Calculated properties

## L12-ordered CuAu3
PET-OMat-S (machine-learned potential) results
conventional cell volume (4 atoms): 65.91 Å³

## hexagonal ZnTe in P63mc, hexagonal
DFT (PBEsol) results
conventional cell volume (4 atoms): 114.2 Å³

## Al2H5F in C2, monoclinic
r2SCAN meta-GGA results
conventional cell volume: 142.0 Å³
number of atoms in the cell: 16

## Ga3Ag3Te2O12 in Ia-3d, cubic
r2SCAN meta-GGA results
conventional cell volume (160 atoms): 1976 Å³
volume per atom: 12.35 Å³

## ZnPdSr2N in P4/mmm, tetragonal
DFT-LDA results
conventional cell volume (Z = 1): 99.65 Å³

## Li2PdAg2 in R-3m
r2SCAN meta-GGA results
conventional cell volume (hexagonal axes, Z = 3): 231.3 Å³

## CsHgBrICl in P21/m
r2SCAN meta-GGA results
conventional cell volume: 432.2 Å³
number of atoms in the cell: 10

## C8H10N14O4 in P-1
rVV10 results
conventional cell volume (36 atoms): 348.7 Å³
volume per atom: 9.687 Å³

## NiIn12V3O28 in Imm2
r2SCAN meta-GGA results
conventional cell volume (88 atoms): 1043 Å³

## Ag2GeTe3 in Cc, monoclinic
r2SCAN meta-GGA results
conventional cell volume: 751.2 Å³
number of formula units Z: 4
volume per atom: 31.30 Å³

## C6H10Cl4N4Pt in P-1, triclinic
r2SCAN+rVV10 results
conventional cell volume (Z = 1): 303.6 Å³

## BiSb3S6 in P21/m, monoclinic
r2SCAN+rVV10 results
conventional cell volume (Z = 2): 499.2 Å³